Calculated properties

We ran PET-MAD-S 1.6+D3(BJ) (machine-learned potential) on trigonal SrGaSiH (P3m1, #156) and found that its unit cell volume is 73.10 Å³ and its number of formula units Z is 1.

We ran MACE-MPA-0 (machine-learned potential) on trigonal Sc2Zr3N4 (P-3m1, #164) and found that its unit cell volume is 118.3 Å³, its number of formula units Z is 1 and its volume per atom is 13.15 Å³.